{"compound": "TiTaRuAl5", "space_group": "P4/mmm", "method": "SOGGA", "volume of the unit cell (Z = 1) [Å³]": 120.6}
{"compound": "Fr2NaGaCl3F3", "space_group": "Fmm2", "method": "r²SCAN+D3(BJ)-ATM", "volume of the unit cell [Å³]": 968.7, "number of formula units Z": 4}
{"compound": "Al6Am4O12Te", "space_group": "I-43m", "method": "r2SCAN", "volume of the unit cell [Å³]": 819.7, "number of atoms in the cell": 46, "volume per atom [Å³]": 17.82}
{"compound": "NbZrN2", "space_group": "P4/nmm", "method": "PBEsol", "volume of the unit cell [Å³]": 89.20, "number of formula units Z": 2}
{"compound": "K3Os2P3", "space_group": "P21/m", "method": "r2SCAN", "volume of the unit cell [Å³]": 380.0, "number of formula units Z": 2}
{"compound": "GeSi6C7", "space_group": "R3m", "method": "PBEsol", "volume of the unit cell (hexagonal axes, Z = 3) [Å³]": 443.7, "volume per atom [Å³]": 10.56}
{"compound": "Li2MnFeO4", "space_group": "I-4m2", "method": "r2SCAN", "volume of the unit cell [Å³]": 140.5, "number of atoms in the cell": 16}
{"compound": "IrPtGe2Si2", "space_group": "C2/m", "method": "PET-OMat-S (machine-learned potential)", "volume of the unit cell [Å³]": 205.2, "number of atoms in the cell": 12, "volume per atom [Å³]": 17.10}
{"compound": "wurtzite magnesium monoxide", "space_group": "P63mc", "method": "LDA", "volume of the unit cell [Å³]": 46.87, "number of atoms in the cell": 4}
{"compound": "CaAu2SiSe4", "space_group": "I222", "method": "PBEsol", "remark": "doubtful: it relaxed to a cell whose proportions differ from the given one's by over 8%", "volume of the unit cell (16 atoms) [Å³]": 396.5}
{"compound": "Rb2BaBiH", "space_group": "P4/mmm", "method": "r2SCAN", "volume of the unit cell (Z = 1) [Å³]": 176.1, "volume per atom [Å³]": 35.21}
{"compound": "VCr2Ge", "space_group": "P42/mmc", "method": "r2SCAN", "volume of the unit cell (Z = 2) [Å³]": 101.8}
{"compound": "hexagonal tripotassium bismuthide", "space_group": "P63/mmc", "method": "PET-OMAD-S+D3(BJ) (machine-learned potential)", "volume of the unit cell [Å³]": 322.4, "number of atoms in the cell": 8}
{"compound": "ilmenite-type cobalt titanium trioxide", "method": "PBEsol", "volume of the unit cell (hexagonal axes) [Å³]": 298.8, "number of formula units Z": 6, "volume per atom [Å³]": 9.961}
{"compound": "GeSi3", "space_group": "Pmn21", "method": "Tersoff (force field)", "volume of the unit cell [Å³]": 165.1, "number of formula units Z": 2, "volume per atom [Å³]": 20.64}
{"compound": "NaInSi2O6", "space_group": "C2/c", "method": "MACE-MPA-0 (machine-learned potential)", "volume of the unit cell (40 atoms) [Å³]": 485.0}